First-principles data

According to r2SCAN+rVV10, trigonal ordered Hf0.5Zr0.5STe in P-3m1, no. 164 (+1% biaxial strain in the (0001) plane) has a lowest zone-centre optic mode frequency (negative when imaginary) of 25.06 cm^-1.
According to r2SCAN meta-GGA, a (011)-oriented orthorhombic RuSbAs surface in Pmn21, no. 31 (Sb termination above Sb and Ru, from the bulk band edges) has a surface electron affinity (EA) of 4.39 eV.